DFT results

Formula & Symmetry & Functional & Result \\
\hline
Mo2FeB2 (molybdenum iron boride) & P4/mbm & DFT (r2SCAN) & nearest neighbours (B–B) 1.82 Å; nearest neighbours (Mo–B) 2.32 Å; nearest neighbours (Fe–B) 2.34 Å \\
RbY(SeO4)2 & P-3 & DFT (r2SCAN) & nearest neighbours (Se–O) 1.61 Å; nearest neighbours (Y–O) 2.24 Å; nearest neighbours (Rb–O) 3.18 Å \\
K2RbTaTe4 & I-42m & r2SCAN+rVV10 & nearest neighbours (Ta–Te) 2.63 Å; nearest neighbours (K–Te) 3.45 Å; nearest neighbours (Rb–Te) 3.58 Å \\
Ca2Ni & Pnma & r2SCAN+rVV10 & nearest neighbours (Ni–Ni) 2.32 Å; nearest neighbours (Ca–Ni) 2.85 Å \\
Co2Hf2Sn & P4/mbm & DFT (r2SCAN) & nearest neighbours (Co–Co) 2.41 Å; nearest neighbours (Hf–Co) 2.69 Å; nearest neighbours (Co–Sn) 2.83 Å \\
FeNiP & P4/nmm & DFT (r2SCAN) & nearest neighbours (Ni–P) 2.15 Å; nearest neighbours (Fe–P) 2.29 Å \\
CaLa3Pt2 & Pmc21 & DFT (r2SCAN) & nearest neighbours (La–Pt) 2.89 Å; nearest neighbours (Ca–Pt) 2.97 Å \\
BaO8P2Sb & P-3 & DFT (r2SCAN) & nearest neighbours (P–O) 1.51 Å; nearest neighbours (Sb–O) 2.12 Å; nearest neighbours (Ba–O) 2.92 Å \\